| Compound | Symmetry | System | Method | κ_lat (c axis) [W m-1 K-1] |
|---|---|---|---|---|
| Sm(OH)₂Cl | Pnma | T = 300 K | r²SCAN | 3.7 |